First-principles data

When Ni substituting for Cu in Ta4CuGa [I422] (1 in 4) is calculated with DFT (r2SCAN), the substitutional energy is -0.59 eV.

We ran MS-B86bl on a Cr_Pt center in A15 Nb3Pt [Pm-3n] (sublattice concentration 1/8) (remark: doubtful: it includes the strain energy of another functional's geometry) and found that its substitutional energy is 1.76 eV.